DFT results

Crystal  Symmetry  Case  Method  Result
Sr3Mn2O6(O2)  #8  -  r²SCAN+U  net moment 0.0 μB per atom
titanium hydride TiH  #111  -  GGA-PBEsol  volume 9 Å³ per atom
Al3BN2P2  #115  -  LDA  volume 13 Å³ per atom
HfZrN2  P-3m1  neutral N vacancy (next to 6 Hf), 32-atom cell  GGA-PBEsol  mean outward shift of the defect site's first shell of neighbours 0.035 Å; largest shift of a host atom 0.069 Å
Hf5Ti3Sb2As2  #115  -  a learned potential, which relaxed it where DFT didn't  volume, as a learned potential alone relaxes it 18.95 Å³ per atom; formation energy, as a learned potential alone relaxes it -0.755 eV per atom; energy above rivals, as a learned potential alone relaxes it 47 meV per atom
yttrium ruthenium phosphide YRu2P2  #139  -  r²SCAN  plasma energy in r2SCAN 4.33 eV; resistivity at 300 K of a square wire 8 nm wide in r2SCAN 22.5 μΩ cm; phonon-limited resistivity at 77 K by Ziman's formula in r2SCAN 2.55 μΩ cm; rise of the phonon-limited resistivity with temperature at 300 K in r2SCAN 0.39 % per K; Drude lifetime of the electrons at 300 K 12.3 fs; ratio of the highest to the lowest resistivity by direction in r2SCAN 2.39
ordered ZnS0.5Te0.5  #160  -0.5% uniaxial strain along [0001]  GGA-PBEsol  elastic constant C33 116.4 GPa; elastic constant C44 23.53 GPa; energy relative to the unstrained cell 0.276 meV/atom; uniaxial stress, positive in tension -0.517 GPa; Poisson's ratio (Hill average) 0.306; longitudinal speed of sound in a polycrystal 4.359 km/s
hafnium boride HfB  #63  -  GGA-PBEsol  logarithmic mean energy of the phonons that couple 24.6 meV; London penetration depth without defects 46 nm; coherence length without defects 3131 nm; product of λ and the phonons' mean square energy 484 meV²
copper manganese fluoride CuMnF4  #12  element: Mn  PBEsol+U+V (U and V by linear response)  band gap by PBEsol+U+V 2.93 eV
titanium tin sulfide TiSn2S4  #55  -  r²SCAN+rVV10  density 3.96 g/cm³; cohesive energy 4.36 eV/atom
SbPoI  R3m  -  HSE06+D3  calculated band gap 0.5 eV
hafnium tantalum oxide HfTa3O6  #148  -  GGA-PBE  volume 14 Å³ per atom
α-Li2O  -  at 2.5 GPa  GGA-PBE  hole mass (harmonic mean over directions) 1.335 m_e
V2O3F  #38  -  r²SCANh  band gap by r2SCANh 1.16 eV
silver oxide Ag8O3  #164  -  r²SCAN  net moment 0.0 μB per atom
ordered InTe0.5Se0.5  -  2D slab, two layers, parallel, Se over Te  PBE+D3(BJ)  binding energy of the two layers 0.185 J/m²